Computed values

Crystal & Space group & Case & Theory & Remark & Result \\
\hline
Y7Ni2TeSe & Imm2 & -1% uniaxial strain along [001] & PBEsol+DMFT & - & electronic heat capacity coefficient γ 20.75 mJ/(mol K²) \\
Sc2RuNi & P4/mmm & at 5 GPa & PBEsol+DMFT & - & electronic heat capacity coefficient γ 3.556 mJ/(mol K²) \\
MgVO$_3$ & Cmcm, #63 & - & r2SCAN, quasi-harmonic to first order, at constant pressure, with the electrons' part, if any & - & heat capacity at constant pressure at 300 K by r2SCAN 90.0 J/(mol K) \\
silver nickel oxide (AgNiO$_2$) & C2/m, #12 & - & PBEsol+DMFT & - & electronic heat capacity coefficient γ 22.756 mJ/(mol K²) \\
Ba$_2$Pd$_3$AgSb$_4$ & P$\bar{4}$m2, #115 & - & r2SCAN+rVV10 & - & energy above hull 10 meV/atom; cohesive energy 4.02 eV/atom; states at Fermi level 0.43 per eV per atom; unenhanced Sommerfeld coefficient 10.1 mJ/(mol K²); density 8.00 g/cm³; formation energy with spin-orbit coupling -0.805 eV/atom \\
Cu3Mn4S8 & Cm & - & r2SCAN & - & energy above hull 42 meV/atom; cohesive energy 3.92 eV/atom; states at Fermi level 0.23 per eV per atom; unenhanced Sommerfeld coefficient 8.2 mJ/(mol K²); density 4.17 g/cm³ \\
MgSi$_2$ & R$\bar{3}$m, #166 & - & PBEsol & - & lowest optical phonon at the zone centre (negative if imaginary) 173.7 cm⁻¹; mean linear thermal expansion coefficient at 300 K 13.57 10⁻⁶/K; thermal expansion coefficient across the c axis at 300 K 6.663 10⁻⁶/K; thermal expansion coefficient along the c axis at 300 K 27.40 10⁻⁶/K; mean Grüneisen parameter at 300 K 1.400; heat capacity at constant pressure at 300 K 67.38 J/(mol K) \\
Ti$_3$MoAl$_2$ & P$\bar{3}$m1, #164 & - & r2SCAN & - & energy above hull 0.0 meV/atom; cohesive energy 4.90 eV/atom; states at Fermi level 0.34 per eV per atom; unenhanced Sommerfeld coefficient 4.86 mJ/(mol K²); density 5.10 g/cm³ \\
Pt$_8$GeSi$_2$ & C2/m, #12 & - & r2SCAN & - & energy above hull 35 meV/atom; cohesive energy 5.85 eV/atom; states at Fermi level 0.37 per eV per atom; unenhanced Sommerfeld coefficient 9.5 mJ/(mol K²); density 15.75 g/cm³; formation energy with spin-orbit coupling -0.479 eV/atom \\
Y3Ni2Ge4 & C2/m & - & r2SCAN & - & energy above hull 0.0 meV/atom; cohesive energy 4.97 eV/atom; states at Fermi level 0.38 per eV per atom; unenhanced Sommerfeld coefficient 8.10 mJ/(mol K²); density 6.42 g/cm³ \\
CaAuInGa & C2/m, #12 & - & r2SCAN & - & energy above hull 1 meV/atom; cohesive energy 3.32 eV/atom; states at Fermi level 0.28 per eV per atom; unenhanced Sommerfeld coefficient 2.64 mJ/(mol K²); density 8.11 g/cm³; formation energy with spin-orbit coupling -0.654 eV/atom \\
Ge$_{2}$Pt$_{2}$Tb & #129 & - & r2SCAN & 4f levels left out & energy above hull 16 meV/atom; states at Fermi level 0.50 per eV per atom; unenhanced Sommerfeld coefficient 5.85 mJ/(mol K²); density 12.52 g/cm³; formation energy with spin-orbit coupling -0.925 eV/atom \\
Ru$_4$IrCo & P3m1, #156 & -2.4% [11$\bar{2}$0] uniaxial strain, lateral dimensions fixed & PBEsol+DMFT & - & electronic heat capacity coefficient γ 22.524 mJ/(mol K²) \\
Ni$_9$Ga$_2$Te & P4/mmm, #123 & - & r2SCAN & - & energy above hull 73 meV/atom; cohesive energy 4.31 eV/atom; states at Fermi level 0.64 per eV per atom; unenhanced Sommerfeld coefficient 18.0 mJ/(mol K²); density 9.46 g/cm³; formation energy with spin-orbit coupling -0.157 eV/atom \\
Cs$_2$CuPu$_3$O$_{12}$ & C2/m, #12 & - & r2SCAN & - & energy above hull 54 meV/atom; cohesive energy 4.97 eV/atom; states at Fermi level 0.10 per eV per atom; unenhanced Sommerfeld coefficient 4.1 mJ/(mol K²); density 6.76 g/cm³; formation energy with spin-orbit coupling -2.335 eV/atom \\
La$_3$TiN$_4$ & Pmn2$_1$, #31 & - & r2SCAN & - & energy above hull 93 meV/atom; cohesive energy 5.99 eV/atom; states at Fermi level 0.20 per eV per atom; unenhanced Sommerfeld coefficient 3.84 mJ/(mol K²); density 5.78 g/cm³ \\